DFT results

BaAs2 (space group Pc, no. 7), (011)-oriented surface, top layer As, then As, from the bulk band edges by r2SCAN+rVV10 → surface electron affinity (EA) 3.1 eV